| Compound | Symmetry | Method | Remark | net magnetic moment [μB per formula unit] |
|---|---|---|---|---|
| Mn6ZnSn | P-6m2, #187 | DFT-HSE06 | not the ground state | 20.73 |
| BaCaAg | P21/c, #14 | DFT-r2SCAN | - | 0.00 |